formula & symmetry & system & functional & remark & result \\
\hline
lanthanum lutetium beryllium sulfide (La₃LuBeS₇) & P6₃ & - & r²SCAN & - & electrons per atom (filled shells, La 5d) 1.7; electrons per atom (filled shells, La 4f) 0.2; band centre from the valence band top (filled shells, La 4f) -1.30 eV; electrons per atom (filled shells, Lu 5d) 2.1; electrons per atom (filled shells, Lu 4f) 14; band centre from the valence band top (filled shells, Lu 4f) -3.94 eV \\
calcium indium oxide (CaIn₅O₈) & F4̄3m & (111) surface plane, terminated by In over Ca and, on the other side, terminated by In over 3 O & r²SCAN & - & mean surface energy 0.80 J/m²; mean tensile surface stress averaged over directions 1.1 N/m \\
ZrMo₇ intermetallic & P4/mmm & (312) surface plane & GGA-PBEsol & - & surface energy 3.0 J/m2 \\
copper tin gallium phosphide (Cu₂SnGaP₄) & I4̄ & on the lattice of Cu2SnSiP4 & PBEsol+DMFT & - & largest lasting moment of a d shell in the paramagnet 0.012 μB; largest instantaneous moment of a d shell 0.485 μB; mass enhancement of the quasiparticles 1.005 \\
TiVInC & P-3m1 & - & r²SCAN & - & hydrostatic bulk modulus 145 GPa \\
Na2NiO2 & Cmc21 & holes & r²SCAN+U + spin-orbit coupling & - & Seebeck coefficient at 600 K (doping 1e+18 per cm³) 869 μV/K; Seebeck coefficient at 600 K (doping 1e+19 per cm³) 671 μV/K; Seebeck coefficient at 600 K (doping 1e+20 per cm³) 472 μV/K; Seebeck coefficient at 600 K (doping 1e+21 per cm³) 274 μV/K \\
titanium niobium indium carbide (Ti₄Nb₂In₂C) & I4/mmm & - & r²SCAN & - & bulk modulus 147 GPa \\
C₁₃H₁₀Cl₂N₂PdS & P1̄ & - & HSE & - & calculated least direct gap 2.33 eV; calculated band gap with spin-orbit coupling 2.28 eV \\
strontium zirconium nitride (SrZrN₂) & R3̄m & - & evGW0@r²SCAN & - & calculated smallest direct gap 1.403 eV \\
BaGaSnH & P3m1 & - & r²SCAN & - & energy above hull 0.0 meV/atom; cohesive energy 3.24 eV/atom; density 5.59 g/cm³; formation energy with spin-orbit coupling -0.624 eV/atom \\
strontium titanium oxide (Sr₂Ti₆O₁₃) & C2/m & - & r²SCAN+U & - & mean on site force constant (Sr) 62 N/m; mean on site force constant (Ti) 350 N/m; mean on site force constant (O) 196 N/m \\
Au4TeO5 & I4mm & - & r²SCAN & doubtful & energy of formation -0.2 eV/atom \\